At the hybrid DFT (HSE06) level, the magnesium cadmium selenide MgCd5Se6 (R3, rhombohedral) shows a calculated smallest direct gap of 1.877 eV.
At the hybrid DFT (HSE06) level, the strontium lead tin oxide Sr2PbSnO6 (P21/c, monoclinic) (at p = 8 GPa) shows a calculated smallest direct gap of 2.776 eV.
At the hybrid DFT (HSE06) level, CsRbSr2Bi2 (P4mm) shows a calculated smallest direct gap of 1.292 eV.
According to M06-2X, ScAg3As2O8 (C2/m, monoclinic) (at p = 2 GPa) has a calculated smallest direct gap of 6.307 eV.